Simulation summary

* Ag-Cu compound Ag5Cu3 [I4mm]: OFR2 (remark: doubtful: it includes the strain energy of another functional's geometry) formation energy 0.08 eV per atom
* Tl2Mg15Be15S32 (thallium magnesium beryllium sulfide) [P2], spin polarization neglected: r2SCANh formation energy -1.30 eV per atom
* Ta-Cu-Au compound TaCuAu [P-6m2]: r2SCAN formation energy -0.03 eV per atom
* Fe-Co-Ni compound Fe2CoNi4 [Imm2]: r2SCAN formation energy -0.05 eV per atom
* YFe2B2 (yttrium iron boride) [I4/mmm]: r2SCAN formation energy -0.35 eV per atom
* C12H10Se2 [P21/c]: rVV10 formation energy 0.13 eV per atom
* SnSe2 (tin selenide) [Pa-3]: rev-vdW-DF2 formation energy -0.15 eV per atom; vs measured: SnSe2 (P-3m1): formation enthalpy = -121.34 kJ/mol
* Ta4C3 [R3m]: r2SCAN formation energy -0.66 eV per atom
* Ba6PtAs2 (barium platinum arsenide) [C2/m]: r2SCAN+rVV10 formation energy -0.91 eV per atom
* MgMn4O8 (magnesium manganese oxide) [P-1]: r2SCAN+U formation energy -2.07 eV per atom
* witherite (BaCO3) [Pnma]: PBE formation energy -2.29 eV per atom; vs measured: formation enthalpy = -1219 kJ/mol (witherite, 298 K)
* FeTi2Si2 (iron titanium silicide) [C2/m]: HSE06 (remark: doubtful: it includes the strain energy of another functional's geometry) formation energy -0.53 eV per atom